Simulation summary

When P$_{2}$Rb$_{4}$S$_{6}$ (#12) is calculated with r2SCAN, the volume of the unit cell is 789.4 Å³ and the number of atoms in the cell is 24.
We ran PBE on N$_{3}$NbZr$_{2}$ (#71) and found that its volume of the unit cell (Z = 2) is 140.0 Å³.
When PtS$_{7}$SnTeV$_{2}$ (#8) is calculated with PBEsol, the volume of the unit cell (Z = 2) is 492.1 Å³.
When chalcopyrite MgSiP2 (I-42d) is calculated with r2SCAN, the volume of the unit cell is 333.6 Å³, the number of formula units Z is 4 and the volume per atom is 20.85 Å³.